Calculated properties

Task: estimate the r2SCAN+rVV10 result for C8H2O4Br4 (C2/m).
Answer: nearest-neighbour H–O distance 1.02 Å, nearest-neighbour C–O distance 1.22 Å, NN C–C separation 1.39 Å and nearest-neighbour C–Br distance 1.88 Å

Q: What does r2SCAN give for MoPd5Cu4 (P4/mmm)?
A: The nearest-neighbour Pd–Cu distance is 2.59 Å and the nearest-neighbour Mo–Pd distance is 2.74 Å.

Task: estimate the r2SCAN result for Mg3Zr2 (R-3m).
Answer: NN Mg–Mg separation 3.09 Å and NN Zr–Zr separation 3.09 Å

Q: What does r2SCAN+rVV10 give for Ca6RhBi2 (P-62m)?
A: The nearest-neighbour Ca–Rh distance is 3.01 Å and the nearest-neighbour Ca–Bi distance is 3.24 Å.